monoclinic Pd2Ag3Au6 (C2/m, no. 12) | r2SCAN | permittivity at 633 nm (ε1): -8.5 | permittivity at 633 nm (ε2): 11
orthorhombic AgIn2SbTe2 (Cmc2_1, no. 36), N-on-Te substitution (N_Te) | HSE06 | transition level above valence band (0/-1): 0.07 eV | transition level below conduction band (0/-1): 0.40 eV
MnTi16Sn3O40 (P1) | r2SCAN (remark: the magnetic order is undecided) | net magnetic moment: 0.1 μB/atom
tetragonal CaRuCoSi2 (I-4m2, no. 119) | MACE-MPA-0 (machine-learned potential) | bulk modulus: 106 GPa
monoclinic KLi2RhF6 (C2/c, no. 15) | r2SCAN + spin-orbit coupling | valence spin splitting: 0.00 meV | valence spin splitting coefficient α: 0.00 eV Å | conduction spin splitting: 0.00 meV | conduction spin splitting coefficient α: 0.00 eV Å
AsSeBr (P21/m) | HSE06 | calculated band gap: 1.6 eV
orthorhombic AgCuO2 (Pmmm, no. 47) | rMS-RPBEl | density of states within about 0.2 eV of the Fermi level: 0.506 states/eV per atom | mean Fermi velocity: 3.085 10⁵ m/s
Ca2MnSnO6 (P21/c) | r2SCAN+U | calculated band gap: 2.0 eV
film of Ni2Si (101) (Pnma) on RbLaSe2 (0001) (R-3m) | r2SCAN+rVV10 with HSE06 band edges (remark: this method failed a lab check: a barrier's change between two metals on one substrate) | electron barrier: 2.71 eV | hole barrier: 0.16 eV
β-manganese monosulfide | HSEsol | largest atomic moment: 4.24 μB | magnetisation: 0.00 T | lead of parallel spins over the best other order: -141 meV per magnetic atom; vs measured: ordered moment 5 μB (β, for Mn, 4.7 K)
SrF2 (111) covered by Ta (110) | r2SCAN+rVV10 (remark: this method failed a lab check: a work of adhesion's change between two substrates) | work of separation: 0.60 J/m² | work of adhesion (at most twice the metal's surface energy): 0.60 J/m² | contact angle: 142 degrees
CdHgZn2S4 (P-42m) | r2SCAN | mean electron effective mass: 0.14 m_e
tetragonal MgHgCd2S4 (I-42m, no. 121), Al-on-Mg substitution (Al_Mg) | r2SCAN+rVV10 with HSE06 band edges | transition level above valence band (+1/0): 2.19 eV | transition level below conduction band (+1/0): 0.03 eV
monoclinic YPdF7 (P2_1/c, no. 14) | r2SCAN shifted to the HSE06 gap | refractive index at long wavelengths: 1.69 | electronic permittivity: 2.84 | refractive index at 589 nm: 1.72 | birefringence at long wavelengths: 0.016 | birefringence at 589 nm: 0.017 | Abbe number: 29
BiTiNbO6 (P1) | G0W0 with spin-orbit coupling | calculated band gap: 3.9 eV
Ga2MoO6 (P42/mnm) | r2SCAN | percent change of axes for 1 percent of volume (a): 0.39 | percent change of axes for 1 percent of volume (c): 0.22